Calculated properties

At the HSE06 level, Cs$_{2}$InW$_{3}$O$_{12}$ (space group R$\bar{3}$m) shows a max abs(m) in O atomic spheres of 0.11 μ_B.

According to r2SCAN, Mg$_{4}$Ni$_{3}$Cu (space group P4/mmm) has a g(E$_{F}$) of 0.42 per eV per atom.

At the r2SCAN level, Nb$_{2}$V$_{4}$O$_{9}$ (space group P3$_{1}$) shows an incompressibility of 176 GPa.

According to r2SCAN+rVV10, CsAmS2 (space group R-3m) has a position of the reflectivity dip of 400 nm and a R$_{min}$ at the reflectivity dip of 16 %.

At the HSE06 level, Mg$_{2}$Hg$_{3}$Zn$_{2}$Se$_{7}$ (space group R3m) shows a theoretical density of 5.917 g/cm³, a mean nearest-neighbour distance of 2.560 Å, a unit-cell parameter a of 4.223 Å, a lattice parameter c of 72.71 Å and a Se-site bond length averaged over the 4 nearest neighbours of 2.592 Å.

At the r2SCAN+U level, TlNiP$_{3}$O$_{9}$ (space group R3) shows a P-site V$_{zz}$ of -8.20 ×10²¹ V/m² and a η of the EFG at P of 0.43.

According to r2SCAN, Rh$_{2}$ZrAl (space group Fm$\bar{3}$m) has an ε$_{2}$ at 0.5 eV excluding the intraband (Drude) term of 8.6, an ε$_{2}$ at 0.75 eV excluding the intraband (Drude) term of 14, an ε$_{2}$ at 1 eV excluding the intraband (Drude) term of 24, an ε$_{2}$ at 1.25 eV excluding the intraband (Drude) term of 23, an ε$_{2}$ at 1.5 eV excluding the intraband (Drude) term of 15 and an ε$_{2}$ at 2 eV excluding the intraband (Drude) term of 13.

According to r2SCAN+rVV10, the MgGa$_{2}$O$_{4}$(001)–Rh(001) interface (remark: this method failed a lab check: a work of adhesion's change between two substrates) has an ideal work of separation of 1.35 J/m^2, a W$_{adh}$ (upper limit 2 × metal surface energy) of 1.35 J/m^2 and a Young contact angle θ$_{Y}$ of 124 °.

At the PBEsol level, the neutral oxygen vacancy in Sr$_{2}$NiScPO$_{3}$ (space group P4/nmm) shows a M$_{tot}$(with vacancy) − M$_{tot}$(pristine) of 0.82 μ_B.

According to r2SCAN, ZnInON (space group Pca2$_{1}$) (at a temperature of 600 K) has a median MFP of heat-carrying phonons of 51 nm, a κ-weighted median phonon speed of 2.5 km s⁻¹ and a κ-weighted median phonon relaxation time of 20 ps.

According to HSE06, indium-site vanadium in cubic indium(III) oxide (24d site (0.28, 0, 0.25)) (remark: further charges may be stable) has a double donor level (+/2+) above E$_{v}$ of 1.41 eV and a double donor level (+/2+) below E$_{c}$ of 1.18 eV.

At the PET-OMat-S+D3(BJ) (machine-learned potential) level, ordered Ga$_{0.4}$Al$_{0.6}$P (space group R3m) shows a lattice thermal conductivity (κ$_{xx}$ + κ$_{yy}$ + κ$_{zz}$)/3 at 300 K of 45.45 W/m·K, a lattice thermal conductivity κ$_{⊥}$ (normal to c) at 300 K of 54.08 W/m·K and a direction-averaged lattice contribution to the thermal conductivity at 300 K with every element isotopically pure of 46.71 W/m·K.

According to LDA, CoInO4 (space group P21/c) (on the lattice of IrInO4) has a magnetic moment of 0.33 Bohr magnetons per atom.

At the r2SCAN+rVV10 level, Nb$_{3}$SI$_{3}$Br$_{4}$ (space group P3m1) shows a m$_{e}$* of 2.50 mₑ.

According to r2SCAN+rVV10, La$_{6}$Ge$_{2}$AsSe$_{3}$ (space group C2/m) has an ε$_{2}$ at 0.5 eV excluding the intraband (Drude) term of 0.97, an ε$_{2}$ at 0.75 eV excluding the intraband (Drude) term of 2.8, an ε$_{2}$ at 1 eV excluding the intraband (Drude) term of 7.2, an ε$_{2}$ at 1.25 eV excluding the intraband (Drude) term of 8.9, an ε$_{2}$ at 1.5 eV excluding the intraband (Drude) term of 8.8 and an ε$_{2}$ at 2 eV excluding the intraband (Drude) term of 6.2.

According to LDA, YFeB (space group P4/nmm) (under biaxial strain of +2% in the (001) plane) has a density of states within about 0.2 eV of the Fermi energy of 1.059 states/eV per atom, an E$_{strained}$ − E$_{unstrained}$ of 4.730 meV/atom and a half-trace of the in-plane stress tensor (compression negative) of 2.907 GPa.

At the r2SCAN level, PdSiSe (space group Pca2$_{1}$) shows an average Bader charge of Pd of -0.50 e, an average Bader charge of Si of 1.16 e and an average Bader charge of Se of -0.66 e.

According to r2SCAN+rVV10 with HSE06 band edges, cubic GeTe(110) with a HfSiS(001) overlayer (remark: this method failed a lab check: a barrier's change between two metals on one substrate) has an n-type Schottky barrier of 0.361 eV and a p-type Schottky barrier of -0.0794 eV.

At the r2SCAN+rVV10 with HSE06 band edges level, the germanium vacancy in cesium hexachlorogermanate (space group Fm$\bar{3}$m) shows a number of unpaired electrons in the +2 charge state of 0.00, a number of unpaired electrons in the +1 charge state of 1, a number of unpaired electrons in the 0 charge state of 0.00, a number of unpaired electrons in the -1 charge state of 1 and a number of unpaired electrons in the -2 charge state of 0.00.

At the r2SCAN level, Y$_{2}$ScZn (space group Imm2) shows an elastic stiffness constant C$_{11}$ of 96.8 GPa, an elastic stiffness constant C$_{12}$ of 31.3 GPa, an elastic stiffness constant C$_{13}$ of 33.5 GPa, an elastic stiffness constant C$_{22}$ of 104 GPa, an elastic stiffness constant C$_{23}$ of 21.2 GPa and an elastic stiffness constant C$_{33}$ of 105 GPa.

At the r2SCAN+rVV10 with HSE06 band edges level, magnesium-site lithium in Y$_{2}$MgSe$_{4}$ (space group Fd$\bar{3}$m) (remark: further charges may be stable) shows an acceptor level (-/0) above E$_{v}$ of 0.24 eV and an acceptor level (-/0) below E$_{c}$ of 1.92 eV.

According to PET-OMAD-S (machine-learned potential), ordered Hf$_{0.6}$Zr$_{0.4}$N (space group C2/m) has an enthalpy of formation of -1.96 eV per atom.

According to r2SCAN+rVV10, MnPt(101) with a tetragonal MoO$_{2}$(100) overlayer has an ideal work of separation of 1.49 J/m^2, a shortest nearest-neighbor distance across the interface of 1.95 Å and a contact potential of 1.24 eV.

According to PBEsol, Cu$_{3}$Mg (space group Pm$\bar{3}$m) (using the Cu$_{3}$Ag cell parameters) (remark: doubtful) has an average band velocity magnitude at E$_{F}$ of 10.34 10⁵ m/s.